Simulation summary

formula; space group; functional; result
orthorhombic Al(SeH)Se; No. 28; r2SCAN+rVV10; "average QTAIM charge of Al 2.22 e; average QTAIM charge of H 0.01 e; average QTAIM charge of Se -1.12 e"
monoclinic C14H12Cl4Sn; No. 15; r2SCAN+rVV10; "average QTAIM charge of Sn 1.69 e; average QTAIM charge of C -0.06 e; average QTAIM charge of H 0.08 e; average QTAIM charge of Cl -0.45 e"
triclinic C6H9Cl3N2O5Sn; No. 2; r2SCAN+rVV10; "average QTAIM charge of N -1.34 e; average QTAIM charge of H 0.32 e; average QTAIM charge of Sn 2.37 e; average QTAIM charge of C 0.91 e; average QTAIM charge of O -1.25 e; average QTAIM charge of Cl -0.61 e"
cubic Ta-Nb-W compound TaNb2W; No. 225; r²SCAN; "average QTAIM charge of Ta 0.11 e; average QTAIM charge of Nb 0.42 e; average QTAIM charge of W -0.94 e"
trigonal CoInTeO6; No. 149; r2SCAN+U; "average QTAIM charge of Co 1.55 e; average QTAIM charge of In 2.08 e; average QTAIM charge of Te 3.44 e; average QTAIM charge of O -1.18 e"
orthorhombic CsNa3P4O12·4H2O; No. 44; r²SCAN; "average QTAIM charge of Cs 0.92 e; average QTAIM charge of Na 0.90 e; average QTAIM charge of H 0.61 e; average QTAIM charge of P 3.85 e; average QTAIM charge of O -1.50 e"
rhombohedral ordered NiGa0.25Al0.75; No. 146; r²SCAN; "average QTAIM charge of Ni -1.46 e; average QTAIM charge of Ga 0.16 e; average QTAIM charge of Al 1.89 e"
rhombohedral strontium monoselenide; No. 160; r2SCAN+rVV10; "average QTAIM charge of Sr 1.50 e; average QTAIM charge of Se -1.50 e"
tetragonal ordered Ba0.1875Sr0.75Ca0.0625; No. 123; r²SCAN; "average QTAIM charge of Ba 0.47 e; average QTAIM charge of Sr -0.01 e; average QTAIM charge of Ca -1.29 e"
ZnIn2O4; Pnma; r²SCAN; "average QTAIM charge of Zn 1.26 e; average QTAIM charge of In 1.95 e; average QTAIM charge of O -1.29 e"
hexagonal Ba-Ag-Zn compound Ba2Ag6Zn3; No. 189; r²SCAN; "average QTAIM charge of Ba 1.25 e; average QTAIM charge of Ag -0.37 e; average QTAIM charge of Zn -0.10 e"
Y5In2Ge; I4/mcm; r²SCAN; "average QTAIM charge of Y 1.34 e; average QTAIM charge of In -2.04 e; average QTAIM charge of Ge -2.39 e"
orthorhombic La5Sn2Sb2 (lanthanum tin antimonide); No. 64; r2SCAN+rVV10; "average QTAIM charge of La 1.35 e; average QTAIM charge of Sn -1.65 e; average QTAIM charge of Sb -1.71 e"
Ti3PtO; Cmcm; r²SCAN; "average QTAIM charge of Ti 1.30 e; average QTAIM charge of Pt -2.37 e; average QTAIM charge of O -1.52 e"
monoclinic ferrous dititanate; No. 15; r2SCAN+U; "average QTAIM charge of Fe 1.53 e; average QTAIM charge of Ti 2.37 e; average QTAIM charge of O -1.25 e"
Rb5As2I2; Cmce; r2SCAN+rVV10; "average QTAIM charge of Rb 0.76 e; average QTAIM charge of As -1.08 e; average QTAIM charge of I -0.82 e"